First-principles data

According to TPSS, orthorhombic Al<sub>2</sub>Ga<sub>2</sub>N<sub>2</sub>PAs (Amm2, No. 38) (Amm2 order with 50% unlike pairs) (remark: doubtful: it includes the strain energy of another functional's geometry) has an energy relative to the ordered Cm structure of 2.408 meV atom⁻¹.